Simulation summary

| Formula | Symmetry | Method | Result |
|---|---|---|---|
| cubic Ge2Si | Fm-3m, no. 225 | DFT (r2SCAN) | volume of the conventional unit cell 231.3 Å³; number of formula units Z 4 |
| InGaSe2 | P3m1 | r2SCAN+D3(BJ) | cell volume V 215.3 Å³; number of formula units Z 2 |